{"compound": "Mg5 Rh6 Sn1", "space_group": "Cmmm, No. 65", "method": "DFT (r2SCAN)", "distance between the nearest magnesium and rhodium atoms [Å]": 2.66, "distance between the nearest rhodium and tin atoms [Å]": 2.68}
{"compound": "As3 Sb1 Se2 Y6", "space_group": "C2/m, No. 12", "method": "r2SCAN+rVV10", "distance between the nearest yttrium and arsenic atoms [Å]": 2.84, "distance between the nearest yttrium and selenium atoms [Å]": 2.94, "distance between the nearest yttrium and antimony atoms [Å]": 3.00}
{"compound": "C1 Cs1 N4 O2", "space_group": "P-1, No. 2", "method": "DFT (r2SCAN)", "distance between the nearest oxygen and nitrogen atoms [Å]": 1.25, "closest N–N contact distance [Å]": 1.30, "distance between the nearest carbon and nitrogen atoms [Å]": 1.35, "distance between the nearest cesium and oxygen atoms [Å]": 3.10}
{"compound": "Hf1 Ni2 Pd2 Sb4 Zr2", "space_group": "Pm, No. 6", "method": "DFT (r2SCAN)", "distance between the nearest nickel and antimony atoms [Å]": 2.53, "distance between the nearest palladium and antimony atoms [Å]": 2.60, "distance between the nearest hafnium and nickel atoms [Å]": 2.74, "distance between the nearest zirconium and nickel atoms [Å]": 2.77, "distance between the nearest zirconium and antimony atoms [Å]": 2.80}
{"compound": "Nb4As3", "space_group": "Cmcm", "method": "DFT (r2SCAN)", "distance between the nearest niobium and arsenic atoms [Å]": 2.54}
{"compound": "Fe1 La4 Zn1", "space_group": "C2/c, No. 15", "method": "DFT (r2SCAN)", "distance between the nearest lanthanum and iron atoms [Å]": 2.89, "distance between the nearest lanthanum and zinc atoms [Å]": 3.23}
{"compound": "Cl3 Mo1 Se1", "space_group": "C2/c, No. 15", "method": "r2SCAN+U+rVV10", "closest Se–Se contact distance [Å]": 2.28, "distance between the nearest molybdenum and chlorine atoms [Å]": 2.37}
{"compound": "AgInTiTe3", "space_group": "P21/m", "method": "r2SCAN+rVV10", "distance between the nearest silver and tellurium atoms [Å]": 2.72, "distance between the nearest titanium and tellurium atoms [Å]": 2.73, "distance between the nearest indium and tellurium atoms [Å]": 3.28}
{"compound": "Ba1 Cl6 Na1 Pu1", "space_group": "P-31c, No. 163", "method": "r2SCAN+rVV10", "distance between the nearest plutonium and chlorine atoms [Å]": 2.72, "distance between the nearest sodium and chlorine atoms [Å]": 2.76, "distance between the nearest barium and chlorine atoms [Å]": 3.07}
{"compound": "IrZn4", "space_group": "I4/m", "method": "DFT (r2SCAN)", "closest Zn–Zn contact distance [Å]": 2.63, "distance between the nearest iridium and zinc atoms [Å]": 2.66}
{"compound": "Ca2Cu7In12", "space_group": "P-3", "method": "DFT (r2SCAN)", "distance between the nearest copper and indium atoms [Å]": 2.64, "distance between the nearest calcium and copper atoms [Å]": 3.30}
{"compound": "Te3 Ti2", "space_group": "P-1, No. 2", "method": "r2SCAN+rVV10", "distance between the nearest titanium and tellurium atoms [Å]": 2.69}
{"compound": "C4H7BF2N2O2", "space_group": "P21/c, No. 14", "method": "r2SCAN+rVV10", "distance between the nearest carbon and hydrogen atoms [Å]": 1.08, "distance between the nearest carbon and nitrogen atoms [Å]": 1.29, "distance between the nearest carbon and oxygen atoms [Å]": 1.30, "distance between the nearest oxygen and nitrogen atoms [Å]": 1.36, "distance between the nearest boron and fluorine atoms [Å]": 1.37}
{"compound": "Ba2 Ir1 O6 Ru1", "space_group": "R-3m, No. 166", "method": "DFT (r2SCAN)", "distance between the nearest ruthenium and oxygen atoms [Å]": 1.98, "distance between the nearest iridium and oxygen atoms [Å]": 2.01, "distance between the nearest barium and oxygen atoms [Å]": 2.83}
{"compound": "Co1 Mg1 Sc2", "space_group": "P4/mmm, No. 123", "method": "DFT (r2SCAN)", "distance between the nearest scandium and cobalt atoms [Å]": 2.72, "closest Mg–Mg contact distance [Å]": 3.20}
{"compound": "O6 Pd1 Sb2", "space_group": "P-31m, No. 162", "method": "DFT (r2SCAN)", "distance between the nearest antimony and oxygen atoms [Å]": 1.99, "distance between the nearest palladium and oxygen atoms [Å]": 2.27}
{"compound": "C3H5N7O2", "space_group": "Cc", "method": "r2SCAN+rVV10", "distance between the nearest hydrogen and nitrogen atoms [Å]": 1.03, "distance between the nearest carbon and hydrogen atoms [Å]": 1.08, "distance between the nearest oxygen and nitrogen atoms [Å]": 1.29, "distance between the nearest carbon and nitrogen atoms [Å]": 1.30, "closest N–N contact distance [Å]": 1.32, "distance between the nearest carbon and oxygen atoms [Å]": 1.33}
{"compound": "C11H15N5O2", "space_group": "P-1, No. 2", "method": "r2SCAN+rVV10", "distance between the nearest hydrogen and nitrogen atoms [Å]": 1.02, "distance between the nearest hydrogen and oxygen atoms [Å]": 1.04, "distance between the nearest carbon and hydrogen atoms [Å]": 1.08, "distance between the nearest carbon and oxygen atoms [Å]": 1.23, "distance between the nearest carbon and nitrogen atoms [Å]": 1.32}
{"compound": "Chevrel phase HoMo6S8", "method": "DFT (r2SCAN)", "distance between the nearest molybdenum and sulfur atoms [Å]": 2.41, "distance between the nearest holmium and sulfur atoms [Å]": 2.69}
{"compound": "Ag2 Pu1 Rb2 Se4", "space_group": "C2/m, No. 12", "method": "r2SCAN+rVV10", "distance between the nearest silver and selenium atoms [Å]": 2.62, "distance between the nearest plutonium and selenium atoms [Å]": 2.85, "distance between the nearest rubidium and selenium atoms [Å]": 3.45}
{"compound": "Ag1 Bi1 S8 Y4", "space_group": "R3m, No. 160", "method": "r2SCAN+rVV10", "distance between the nearest silver and sulfur atoms [Å]": 2.55, "distance between the nearest yttrium and sulfur atoms [Å]": 2.60, "distance between the nearest bismuth and sulfur atoms [Å]": 2.71}
{"compound": "xenotime YPO4", "space_group": "I41/amd, No. 141", "method": "DFT (r2SCAN)", "distance between the nearest phosphorus and oxygen atoms [Å]": 1.54, "distance between the nearest yttrium and oxygen atoms [Å]": 2.31}
{"compound": "H2 Mn1 Se2", "space_group": "C2/m, No. 12", "method": "r2SCAN+rVV10", "closest H–H contact distance [Å]": 0.75, "distance between the nearest manganese and selenium atoms [Å]": 2.47}
{"compound": "In1 Ru2 Zr1", "space_group": "P4/mmm, No. 123", "method": "DFT (r2SCAN)", "distance between the nearest ruthenium and indium atoms [Å]": 2.79, "distance between the nearest ruthenium and zirconium atoms [Å]": 2.79}
{"compound": "Ca1 S8 Si2 Y2", "space_group": "Cc, No. 9", "method": "DFT (r2SCAN)", "distance between the nearest silicon and sulfur atoms [Å]": 2.10, "distance between the nearest yttrium and sulfur atoms [Å]": 2.71, "distance between the nearest calcium and sulfur atoms [Å]": 2.80}
{"compound": "C1 Sn2 Ti4", "space_group": "I4/mmm, No. 139", "method": "DFT (r2SCAN)", "distance between the nearest titanium and carbon atoms [Å]": 2.07, "distance between the nearest titanium and tin atoms [Å]": 2.87}
{"compound": "CrRhTe4", "space_group": "P2/m", "method": "r2SCAN+rVV10", "distance between the nearest rhodium and tellurium atoms [Å]": 2.65, "distance between the nearest chromium and tellurium atoms [Å]": 2.70}
{"compound": "Cs2TlVI6", "space_group": "C2/m", "method": "r2SCAN+U+rVV10", "distance between the nearest vanadium and iodine atoms [Å]": 2.78, "distance between the nearest thallium and iodine atoms [Å]": 3.28, "distance between the nearest cesium and iodine atoms [Å]": 3.87}
{"compound": "Br6 H2 Re1", "space_group": "P21/c, No. 14", "method": "r2SCAN+rVV10", "distance between the nearest hydrogen and bromine atoms [Å]": 1.68, "distance between the nearest rhenium and bromine atoms [Å]": 2.46}
{"compound": "At5 Ce4 Ru1", "space_group": "C2/m, No. 12", "method": "r2SCAN+rVV10", "distance between the nearest cerium and ruthenium atoms [Å]": 2.65, "distance between the nearest cerium and astatine atoms [Å]": 3.34}
{"compound": "Mn1 Pu1 Se3 Tl1", "space_group": "Cmcm, No. 63", "method": "r2SCAN+rVV10", "distance between the nearest manganese and selenium atoms [Å]": 2.48, "distance between the nearest plutonium and selenium atoms [Å]": 2.92, "distance between the nearest thallium and selenium atoms [Å]": 3.36}
{"compound": "Cu1 H1 O5 Se1 Tl1", "space_group": "P21/m, No. 11", "method": "DFT (r2SCAN)", "distance between the nearest hydrogen and oxygen atoms [Å]": 0.97, "distance between the nearest selenium and oxygen atoms [Å]": 1.63, "distance between the nearest copper and oxygen atoms [Å]": 1.91, "distance between the nearest thallium and oxygen atoms [Å]": 2.65}